Computed values

* Ta2N(10-10) [P-31m] on a HfS3(001) [P2_1/m] substrate: r2SCAN+rVV10 with HSE06 band edges (remark: this method failed a lab check: a barrier's change between two metals on one substrate) ΦBn 0.16 eV, ΦBp 1.78 eV
* ZnCrSF5 (P1): r2SCAN+U first-order pressure coefficient of the electronic gap -93.6 meV/GPa, theoretical change in band gap per unit volumetric strain 1.83 eV, theoretical slope of the minimum direct gap vs. ln(V/V0) 1.24 eV, relative change in magnetic moment per unit volumetric strain, (dM/M)/(dV/V) 0.01, bulk modulus B 19.6 GPa
* HgBi2 (C2/c): r2SCAN+rVV10 E_f 0.1 eV/atom
* Sr2ZnCoO2Se2 (P3m1), at T = 300 K: r²SCAN phononic part of the thermal conductivity 5.4 W m-1 K-1, isotopically pure lattice thermal conductivity 5.5 W m-1 K-1, phonon thermal conductivity for a grain size of 100 nm 4.0 W m-1 K-1, lattice heat diffusivity 3.0 mm²/s, volumetric heat capacity at constant volume 1.84 MJ/(m³ K), specific-heat-weighted anharmonic phonon linewidth in percent of frequency 1.2
* Na2S4O6·2H2O (C2): HSE06 ε∞ 2.47, refraction index 1.57, linear birefringence 0.132, R (below Eg) 0.049, electronic polarizability αe 18.8 Å³ per formula unit
* CaRu2GeP (I4mm): r²SCAN interband ε2 at 0.5 eV 23, interband ε2 at 0.75 eV 14, interband ε2 at 1 eV 15, interband ε2 at 1.25 eV 14, interband ε2 at 1.5 eV 12, interband ε2 at 2 eV 16
* MgCuZn (P-4m2): r²SCAN unscreened plasma energy of the conduction electrons 5.57 eV, lowest bare plasma energy over all polarisations 5.38 eV, lowest plasmon energy 11.97 eV, plasmonic FOM (−Re ε/Im ε) at 633 nm 1.1, αs (opaque sample) 24 %, visible light transmission (VLT) through a 10 nm film 24 %
* melt-quenched amorphous Al40O60, Pt in an interstitial position, mean value across sites, Fermi level pinned to the valence band edge, Pt reservoir: fcc metal: r²SCAN (remark: the same calculation in HSE06 failed its lab check; a learned potential made the glass) defect formation energy E_f in the +3 charge state 1.28 eV, defect formation energy E_f in the +2 charge state 0.76 eV, defect formation energy E_f in the +1 charge state 2.05 eV, defect formation energy E_f in the 0 charge state 3.40 eV, defect formation energy E_f in the -1 charge state 7.19 eV
* SnSi7 (R3m): r²SCAN volumetric mass density 3.003 g cm⁻³, mean nearest-neighbour (NN) spacing 2.378 Å, a 3.944 Å, unit-cell parameter c 38.81 Å, average nearest-neighbor distance at the 4-coordinate Sn site 2.524 Å
* Sc2Ir6P (Fm-3m), 193Ir Mössbauer spectroscopy: r²SCAN Ir isomer shift relative to Ir metal 0.00 mm/s
* Ti3Fe2Be (P4/mmm): r²SCAN V/N 13 Å^3/atom
* ErOF (R-3m), electrons: HSE06 S (300 K, doping 1e+18 cm⁻³) -663 μV/K, S (300 K, doping 1e+19 cm⁻³) -464 μV/K, S (300 K, doping 1e+20 cm⁻³) -266 μV/K, S (300 K, doping 1e+21 cm⁻³) -80 μV/K
* C18H16O2 (P2_1/c): r2SCAN+rVV10 distance to the convex hull 176 meV/atom, cohesion energy 5.16 eV/atom, volumetric mass density 1.41 g cm⁻³
* La2Pt4Al3Ge (P-4m2): r²SCAN ρλ along the worst axis 37.2 ×10⁻¹⁶ Ω m²
* Ag2TcF6 (P-3m1): r2SCAN+rVV10 (remark: doubtful: the average over energy may be far from the value at the Fermi level itself, and can even change the other way) electronic DOS in a window of about ±0.2 eV centered on the Fermi energy 1.642 states/eV per atom
* K3PrHo2Te6 (C2/m): r2SCAN+rVV10 shifted to the HSE06 gap (remark: 4f levels left out) theoretical onset–gap separation (E_onset − E_gap) 0.89 eV, direct absorption onset at α = 10 μm⁻¹ 2.90 eV, direct contribution to the absorption coefficient at 589 nm 0.00 per μm, photovoltaic efficiency limit of a 0.5 μm film from direct optical transitions 4.9 %
* ScAlO3 (C2/m), temperature: 300, grain: 20: Boltzmann equation in PET-MAD, on a structure that the potential relaxed and DFT didn't direction-averaged κL for 20 nm grains at 300 K from the phonon BTE with an MLIP 8.52 W m-1 K-1
* Ba(SeH)F (Amm2): r²SCAN ⟨V_Bader⟩(Ba) 26.5 Å³, ⟨V_Bader⟩(H) 7.0 Å³, ⟨V_Bader⟩(Se) 37.3 Å³, ⟨V_Bader⟩(F) 15.2 Å³
* PtSb(10-10) [P6_3/mmc] on a GeS(100) [Pnma] substrate: r2SCAN+rVV10 with HSE06 band edges (remark: this method failed a lab check: a barrier's change between two metals on one substrate) ΦBn 1.00 eV, ΦBp 0.69 eV
* C5H6BiCl4N (Cc): r2SCAN shifted to the HSE06 gap + spin-orbit coupling direct absorption onset at α = 1 μm⁻¹ 3.77 eV, theoretical onset–gap separation (E_onset − E_gap) 0.00 eV, direct absorption onset at α = 10 μm⁻¹ 4.01 eV, direct contribution to the absorption coefficient at 589 nm 0.00 per μm, photovoltaic efficiency limit of a 0.5 μm film from direct optical transitions 0.3 %
* a-CaGeO3 on 4H-SiC: r²SCAN (remark: a learned potential made the glass) insulator density 3.575 g cm⁻³, relative permittivity of the insulating film at optical frequencies 2.900
* pyrite-type MnSe2 (100) surface (Pa-3), top layer Se, then Mn: r²SCAN perpendicular relaxation of the outermost selenium atoms away from the slab's central plane 0.06 Å
* K2AmF6 (Immm): r²SCAN theoretical direct band gap 1.26 eV, theoretical band gap in the presence of spin-orbit coupling 0.95 eV
* Sc3Pt4Ge4 (Immm): r²SCAN bulk modulus B 157 GPa
* Pt2GeSi2 (P2_1/m): r²SCAN reflectance at a wavelength of 450 nm 49 %, reflectance at a wavelength of 550 nm 53 %, reflectance at a wavelength of 633 nm 55 %, reflectance at a wavelength of 650 nm 56 %
* TlZnCl3 (C2/m): HSE06 electron effective mass 0.63 mₑ
* Y9Mg4Co (P63/mmc): r²SCAN relative change in magnetic moment per unit volumetric strain, (dM/M)/(dV/V) 3.72, bulk modulus B 44.8 GPa
* Ti2VO6 (P42/mnm): r2SCAN+U maximum atomic magnetic moment μ_max 0.81 Bohr magnetons, saturation magnetization 0.00 T, energy gain of the FM state over the most stable alternative spin configuration -2 meV per magnetic atom
* Ba3SrNb2O9 (P-3m1), +4.5% shear deformation between [0001] and [11-20]: PBEsol (remark: doubtful) electron effective mass 0.77 mₑ
* Sr2CaPd6PtB2 (R-3m): r²SCAN E_f -0.7 eV/atom
* szomolnokite (FeSO4·H2O) (C2/c): HSE06 ε∞ 2.62, refraction index 1.62, linear birefringence 0.077, R (below Eg) 0.056, electronic polarizability αe 7.71 Å³ per formula unit [experimental value: refractive index = 1.623 (szomolnokite, at 589 nm)]
* HfRh4Zn2Ga (P4/mmm), neutral antisite Hf on the Rh sublattice, supercell of 32 atoms: PBEsol electronic DOS in a window of about ±0.4 eV centered on the Fermi energy 0.304 states/eV per atom